Calculations on Pt3AuSi6 (R-3m) with r2SCAN meta-GGA yield a volume of the conventional unit cell (hexagonal axes, 30 atoms) of 492.9 Å³.
Calculations on RbNaCdSnS4 (I-4) with SCAN yield a volume of the unit cell of 435.7 Å³ and a number of formula units Z of 2.
Calculations on RbGeI3 (Cc) with r²SCAN+rVV10 yield a volume of the conventional unit cell (Z = 4) of 783.8 Å³ and a volume per atom of 39.19 Å³.
With DFT (PBE), we obtain for vanadium dioxide (I4/mmm) a unit cell volume of 567.7 Å³, a number of formula units Z of 8 and a volume per atom of 23.65 Å³.
Calculations on FeZrSi (P4/nmm) with DFT (PBEsol) yield a unit cell volume of 89.56 Å³ and a number of formula units Z of 2.
Calculations on Cs3K9Zn2Se8 (Cm) with DFT (PBE) yield a cell volume of 1568 Å³ and a number of atoms in the cell of 44.
With r2SCAN meta-GGA, we obtain for MgBaSi (P4/nmm) a unit cell volume of 169.5 Å³ and a number of atoms in the cell of 6.
Calculations on Ti3ZrC2 (Pm) with r²SCAN+SOC yield a conventional cell volume of 85.34 Å³ and a number of formula units Z of 1.
Calculations on LuBaLiTeO6 (F-43m) with LDA+U yield a volume of the conventional unit cell of 464.9 Å³, a number of atoms in the cell of 40 and a volume per atom of 11.62 Å³.
With r²SCAN+rVV10, we obtain for RePd3 (C2/m) a unit cell volume (Z = 4) of 233.1 Å³.
With r2SCAN meta-GGA, we obtain for BiPb2 (I4/mmm) a volume of the unit cell (Z = 2) of 188.3 Å³.
Calculations on AlMo2C MAX phase with r2SCAN meta-GGA yield a unit cell volume (Z = 2) of 105.7 Å³.
With DFT (PBEsol), we obtain for Al2Ga2B3Sb7 (I-4m2) a cell volume V (28 atoms) of 665.5 Å³ and a volume per atom of 23.77 Å³.
With DFT (PBEsol), we obtain for diplatinum silicide (I4/mmm) a unit cell volume (6 atoms) of 91.74 Å³.
Calculations on CuGe2O5 (I4/mcm) with r2SCAN meta-GGA yield a volume of the unit cell (32 atoms) of 358.4 Å³.
With SevenNet-0+D3(BJ) (machine-learned potential), we obtain for AlIn2ScO6 (Cm) a cell volume (20 atoms) of 239.8 Å³ and a volume per atom of 11.99 Å³.